Simulation summary

When Fe₅Pt₄ (space group I4/mmm) is calculated with PBEsol+DMFT, the maximum long-time d-shell magnetic moment in the paramagnetic phase is 2.324 Bohr magnetons and the largest instantaneous d-shell magnetic moment is 2.668 Bohr magnetons.

We ran PBEsol+DMFT on MoSe₆TaTi (space group P3m1) and found that its maximum long-time d-shell magnetic moment in the paramagnetic phase is 0.190 Bohr magnetons, its largest instantaneous d-shell magnetic moment is 1.846 Bohr magnetons and its quasiparticle mass renormalization is 1.078.

When Pd3Ni2AgIn2 (space group R3m) is calculated with PBEsol+DMFT, the maximum long-time d-shell magnetic moment in the paramagnetic phase is 0.491 Bohr magnetons, the largest instantaneous d-shell magnetic moment is 1.026 Bohr magnetons and the quasiparticle mass renormalization is 2.293.

When the point defect Ga_Mn in CsLiMnTe₂ (space group I-4m2) (1 of 5 replaced) is calculated with PBEsol+DMFT (remark: not the ground state), the maximum long-time d-shell magnetic moment in the paramagnetic phase is 4.799 Bohr magnetons and the largest instantaneous d-shell magnetic moment is 4.820 Bohr magnetons.

When BaPdF5 (space group Immm) (+1% biaxial strain in the (001) plane) is calculated with PBEsol+DMFT, the maximum long-time d-shell magnetic moment in the paramagnetic phase is 0.881 Bohr magnetons and the largest instantaneous d-shell magnetic moment is 1.160 Bohr magnetons.

When O₂V (space group Fm-3m) is calculated with PBEsol+DMFT, the maximum long-time d-shell magnetic moment in the paramagnetic phase is 1.008 Bohr magnetons and the largest instantaneous d-shell magnetic moment is 1.552 Bohr magnetons.

When NbPdSi (space group Pnma) is calculated with PBEsol+DMFT, the maximum long-time d-shell magnetic moment in the paramagnetic phase is 0.137 Bohr magnetons, the largest instantaneous d-shell magnetic moment is 1.742 Bohr magnetons and the quasiparticle mass renormalization is 1.103.

When NiSbTi (space group F-43m) is calculated with PBEsol+DMFT, the maximum long-time d-shell magnetic moment in the paramagnetic phase is 0.327 Bohr magnetons, the largest instantaneous d-shell magnetic moment is 1.675 Bohr magnetons and the quasiparticle mass renormalization is 1.313.

We ran PBEsol+DMFT on TaMoCo3Al3 (space group Pmm2) and found that its maximum long-time d-shell magnetic moment in the paramagnetic phase is 0.661 Bohr magnetons, its largest instantaneous d-shell magnetic moment is 1.772 Bohr magnetons and its quasiparticle mass renormalization is 1.550.

We ran PBEsol+DMFT on the point defect Be_Fe in L12 Fe₃Ga (16.7% Be doping) and found that its maximum long-time d-shell magnetic moment in the paramagnetic phase is 1.665 Bohr magnetons and its largest instantaneous d-shell magnetic moment is 2.238 Bohr magnetons.

When RhNi3Cu4 (space group I4/mmm) (at 20 GPa) is calculated with PBEsol+DMFT, the maximum long-time d-shell magnetic moment in the paramagnetic phase is 0.305 Bohr magnetons, the largest instantaneous d-shell magnetic moment is 1.124 Bohr magnetons and the quasiparticle mass renormalization is 1.702.

We ran PBEsol+DMFT on FeMn2Te4 (space group C2/m) and found that its maximum long-time d-shell magnetic moment in the paramagnetic phase is 3.218 Bohr magnetons and its largest instantaneous d-shell magnetic moment is 3.430 Bohr magnetons.

We ran PBEsol+DMFT on Cu₂FePd (space group P4mm) and found that its maximum long-time d-shell magnetic moment in the paramagnetic phase is 2.610 Bohr magnetons and its largest instantaneous d-shell magnetic moment is 2.786 Bohr magnetons.

We ran PBEsol+DMFT on CNTi₂ (space group Cmc2₁) and found that its maximum long-time d-shell magnetic moment in the paramagnetic phase is 0.127 Bohr magnetons, its largest instantaneous d-shell magnetic moment is 1.488 Bohr magnetons and its quasiparticle mass renormalization is 1.173.

When Au₁₂CrMo₂ (space group I4/m) is calculated with PBEsol+DMFT, the maximum long-time d-shell magnetic moment in the paramagnetic phase is 4.476 Bohr magnetons and the largest instantaneous d-shell magnetic moment is 4.538 Bohr magnetons.

When Sr3MnNi2O9 (space group P-3m1) is calculated with PBEsol+DMFT, the maximum long-time d-shell magnetic moment in the paramagnetic phase is 2.902 Bohr magnetons and the largest instantaneous d-shell magnetic moment is 3.143 Bohr magnetons.

We ran PBEsol+DMFT on CrCu₃ (space group Pmmn) ((001) biaxial strain, ε = -2%) and found that its maximum long-time d-shell magnetic moment in the paramagnetic phase is 3.917 Bohr magnetons and its largest instantaneous d-shell magnetic moment is 4.064 Bohr magnetons.

We ran PBEsol+DMFT on Al₂CrGe (space group I4/mmm) (+3.6% [100]/[001] shear strain) and found that its maximum long-time d-shell magnetic moment in the paramagnetic phase is 1.823 Bohr magnetons and its largest instantaneous d-shell magnetic moment is 2.567 Bohr magnetons.

When CIn₂Ru₂Y (space group P4/mmm) is calculated with PBEsol+DMFT, the maximum long-time d-shell magnetic moment in the paramagnetic phase is 0.074 Bohr magnetons, the largest instantaneous d-shell magnetic moment is 1.493 Bohr magnetons and the quasiparticle mass renormalization is 1.075.

When Ag₃Mn₃Se₈V (space group R-3m) is calculated with PBEsol+DMFT, the maximum long-time d-shell magnetic moment in the paramagnetic phase is 3.790 Bohr magnetons and the largest instantaneous d-shell magnetic moment is 3.932 Bohr magnetons.

When geikielite (MgO₃Ti) (uniaxial strain ε = -3.6% along [1-100]) is calculated with PBEsol+DMFT, the maximum long-time d-shell magnetic moment in the paramagnetic phase is 0.013 Bohr magnetons and the largest instantaneous d-shell magnetic moment is 1.172 Bohr magnetons.

When TeTi (space group P-6m2) is calculated with PBEsol+DMFT, the maximum long-time d-shell magnetic moment in the paramagnetic phase is 0.128 Bohr magnetons, the largest instantaneous d-shell magnetic moment is 1.707 Bohr magnetons and the quasiparticle mass renormalization is 1.269.

We ran PBEsol+DMFT on a thin film exposing the (100) face of BCCoZr (around 10 Å in thickness, indices relative to the ordered structure's axes, outermost Co exchanged for Mn) and found that its maximum long-time d-shell magnetic moment in the paramagnetic phase is 3.088 Bohr magnetons and its largest instantaneous d-shell magnetic moment is 3.342 Bohr magnetons.

When PdAg2F5 (space group C2/m) is calculated with PBEsol+DMFT, the maximum long-time d-shell magnetic moment in the paramagnetic phase is 1.673 Bohr magnetons and the largest instantaneous d-shell magnetic moment is 1.759 Bohr magnetons.